Calculated properties

- MnNi2Si (manganese nickel silicide) (space group Pm-3m, #221): PET-OMat-S (machine-learned potential) (remark: not the ground state) unit cell volume 186.4 Å³, number of atoms in the cell 16
- Pd5AgAu3In intermetallic (space group P4/nmm, #129): r2SCAN unit cell volume 326.6 Å³, number of formula units Z 2